Computed values

## Ba3In2O6 [I4/mmm, tetragonal]
HSE results
HSE06 bulk modulus: 99.8 GPa
HSE06 shear modulus G: 40 GPa
modulus of elasticity (HSE06): 107 GPa

## HgCdTe2 [Pna21, orthorhombic]
HSE06+D3 results
HSE06 bulk modulus: 46 GPa
HSE06 shear modulus G: 14 GPa
modulus of elasticity (HSE06): 39 GPa
mean acoustic wave velocity: 1.6 km s⁻¹
G_min: 11.8 GPa